First-principles data

Compound & Symmetry & Method & Result & lab value \\
\hline
monoclinic Fe2Pd8Zn & C2/m, no. 12 & r²SCAN + spin-orbit coupling & magneto-crystalline anisotropy energy density K_MCA 0.73 MJ/m³; magnetic anisotropy energy (MAE) 0.36 meV per magnetic atom; μ₀H_K 2.9 T; magnetic hardness parameter κ 1.52; upper limit of the energy product 79 kJ/m³; μ₀M_spin 0.63 T & - \\
tetragonal MoFeNiRh & I-4m2, no. 119 & r²SCAN + spin-orbit coupling & magneto-crystalline anisotropy energy density K_MCA 0.64 MJ/m³; magnetic anisotropy energy (MAE) 0.20 meV per magnetic atom; μ₀H_K 2.7 T; magnetic hardness parameter κ 1.49; upper limit of the energy product 71 kJ/m³; μ₀M_spin 0.60 T & - \\
tetragonal Ti2FeCoSb2 & P-4m2, no. 115 & r²SCAN + spin-orbit coupling & magneto-crystalline anisotropy energy density K_MCA 0.12 MJ/m³; magnetic anisotropy energy (MAE) 0.075 meV per magnetic atom & - \\
monoclinic NaFeNbS3 & P2_1/m, no. 11 & r²SCAN + spin-orbit coupling & magneto-crystalline anisotropy energy density K_MCA 0.070 MJ/m³; magnetic anisotropy energy (MAE) 0.025 meV per magnetic atom & - \\
monoclinic V8Ga3 & C2/m, no. 12 & r²SCAN + spin-orbit coupling & magneto-crystalline anisotropy energy density K_MCA 0.066 MJ/m³; magnetic anisotropy energy (MAE) 0.010 meV per magnetic atom & - \\
tetragonal MnFePt6 & P4/mmm, no. 123 & r²SCAN + spin-orbit coupling & magneto-crystalline anisotropy energy density K_MCA -0.85 MJ/m³; magnetic anisotropy energy (MAE) -0.32 meV per magnetic atom; μ₀M_spin 0.96 T & - \\
V5W4Fe & P4/mmm & r²SCAN + spin-orbit coupling & magneto-crystalline anisotropy energy density K_MCA -1.12 MJ/m³; magnetic anisotropy energy (MAE) -0.33 meV per magnetic atom & - \\
tetragonal HfTiMn2 & P4/mmm, no. 123 & r²SCAN + spin-orbit coupling & magneto-crystalline anisotropy energy density K_MCA 13.0 MJ/m³; magnetic anisotropy energy (MAE) 2.7 meV per magnetic atom; μ₀H_K 48 T; magnetic hardness parameter κ 5.89; upper limit of the energy product 94 kJ/m³; μ₀M_spin 0.69 T & - \\
tetragonal TiNi15Zn4 & P4/mmm, no. 123 & r²SCAN + spin-orbit coupling & magneto-crystalline anisotropy energy density K_MCA -0.011 MJ/m³; magnetic anisotropy energy (MAE) -0.0011 meV per magnetic atom; μ₀M_spin 0.31 T & - \\
monoclinic Fe3Ir8 & C2/m, no. 12 & r²SCAN + spin-orbit coupling & magneto-crystalline anisotropy energy density K_MCA 2.83 MJ/m³; magnetic anisotropy energy (MAE) 0.89 meV per magnetic atom; μ₀H_K 29 T; magnetic hardness parameter κ 7.66; upper limit of the energy product 12 kJ/m³; μ₀M_spin 0.25 T & - \\
La2Co2Ga & P4/mbm & r²SCAN + spin-orbit coupling & magneto-crystalline anisotropy energy density K_MCA 0.34 MJ/m³; magnetic anisotropy energy (MAE) 0.11 meV per magnetic atom & - \\
Hf3FeIr2 & Cmmm & r²SCAN + spin-orbit coupling & magneto-crystalline anisotropy energy density K_MCA 0.93 MJ/m³; magnetic anisotropy energy (MAE) 0.59 meV per magnetic atom; μ₀M_spin 0.18 T & - \\
orthorhombic MgFeAl4 & Pmma, no. 51 & r²SCAN + spin-orbit coupling & magneto-crystalline anisotropy energy density K_MCA 0.097 MJ/m³; magnetic anisotropy energy (MAE) 0.058 meV per magnetic atom; μ₀M_spin 0.11 T & - \\
orthorhombic Pd5Ag & Cmmm, no. 65 & r²SCAN + spin-orbit coupling & magneto-crystalline anisotropy energy density K_MCA 0.11 MJ/m³; μ₀M_spin 0.16 T & - \\
tetragonal MnAu5Zn & P4/mmm, no. 123 & r²SCAN + spin-orbit coupling & magneto-crystalline anisotropy energy density K_MCA 0.36 MJ/m³; magnetic anisotropy energy (MAE) 0.28 meV per magnetic atom & - \\
rhombohedral LaCo2Ga & R-3m, no. 166 & r²SCAN + spin-orbit coupling & magneto-crystalline anisotropy energy density K_MCA -1.19 MJ/m³; magnetic anisotropy energy (MAE) -0.29 meV per magnetic atom & - \\
Fe3Al & Immm & r²SCAN + spin-orbit coupling & magneto-crystalline anisotropy energy density K_MCA 1.20 MJ/m³; magnetic anisotropy energy (MAE) 0.12 meV per magnetic atom; μ₀H_K 1.7 T; magnetic hardness parameter κ 0.69; upper limit of the energy product 627 kJ/m³; μ₀M_spin 1.78 T & Fe3Al (D03, Fm-3m): magnetic anisotropy constant = -0.019 MJ/m³ (80 K, ordered); Fe3Al (Fm-3m): saturation magnetisation = 1.1 T (293 K) \\
monoclinic La2Mn2C3 & C2/m, no. 12 & r²SCAN + spin-orbit coupling & magneto-crystalline anisotropy energy density K_MCA 0.55 MJ/m³; magnetic anisotropy energy (MAE) 0.17 meV per magnetic atom & - \\
rhombohedral KTiS2 & R3m, no. 160 & r²SCAN + spin-orbit coupling & magneto-crystalline anisotropy energy density K_MCA -0.042 MJ/m³; magnetic anisotropy energy (MAE) -0.022 meV per magnetic atom; μ₀M_spin 0.14 T & - \\
monoclinic MgTiI4 & P2/m, no. 10 & r²SCAN + spin-orbit coupling & magneto-crystalline anisotropy energy density K_MCA 0.059 MJ/m³; magnetic anisotropy energy (MAE) 0.076 meV per magnetic atom & - \\
Cr4MnAl & P4/mmm & r²SCAN + spin-orbit coupling & magneto-crystalline anisotropy energy density K_MCA 0.30 MJ/m³; magnetic anisotropy energy (MAE) 0.031 meV per magnetic atom; magnetic hardness parameter κ 1.09; upper limit of the energy product 63 kJ/m³; μ₀M_spin 0.56 T & - \\